DFT results

| formula | space group | theory | result |
|---|---|---|---|
| YSbO3 | R3m | MACE-MPA-0 (machine-learned potential) | cell volume V (hexagonal axes, 15 atoms) 275.6 Å³ |
| tetragonal ScYZn6 | P4/mmm | HSE06 | cell volume V (8 atoms) 137.9 Å³; volume per atom 17.23 Å³ |
| hexagonal BInN2 | P-6m2 | rev-vdW-DF2 | cell volume V 48.03 Å³; number of formula units Z 1 |
| cubic GeMg2 | - | PET-OMAD-S (machine-learned potential) | cell volume V (12 atoms) 257.1 Å³ |